First-principles data

CaBe2Ge2-type LaIr2Si2 was studied in DFT (r2SCAN), where its unit cell volume equals 176.0 Å³ and its number of formula units Z equals 2. Within r²SCAN+SOC, Hf4C2AsSe [P-6m2, No. 187] is found to have a volume of the unit cell of 126.4 Å³ and a number of formula units Z of 1. Within DFT (r2SCAN), PdAuCu3 intermetallic [C2/c, No. 15] is found to have a unit-cell volume (20 atoms) of 269.1 Å³. Within hybrid DFT (HSE06), Ti2Mo [P4/mmm] is found to have a cell volume of 97.59 Å³ and a number of formula units Z of 2. CsRbWMo2Tc3Sb3Se3 [P21/m, No. 11] was studied in r²SCAN+rVV10, where its cell volume V (28 atoms) equals 730.0 Å³. Cs4K4Te3Se [I4mm, No. 107] was studied in hybrid DFT (HSE06), where its unit cell volume equals 1110 Å³ and its number of formula units Z equals 2. Within r²SCAN+rVV10, yttrium iodide (YI3) [Cmcm, No. 63] is found to have a volume of the conventional unit cell (16 atoms) of 582.2 Å³. Within r²SCAN+rVV10, Ba2BN2Br [R-3m] is found to have a volume of the unit cell (hexagonal axes, Z = 3) of 451.3 Å³. Within DFT (r2SCAN), Mg4B6O12S [I-43m, No. 217] is found to have a unit cell volume of 452.6 Å³ and a number of atoms in the cell of 46. Within DFT (PBEsol), Si3C [Imm2] is found to have a unit-cell volume (16 atoms) of 236.8 Å³. Within TM, CuGa2PSe2 [I-4m2, No. 119] is found to have a volume of the conventional unit cell of 252.2 Å³ and a number of formula units Z of 2. Within DFT (PBEsol), the lithium indium germanide Li2In3Ge3 [P-3m1, No. 164] is found to have a unit cell volume of 363.5 Å³ and a number of atoms in the cell of 16.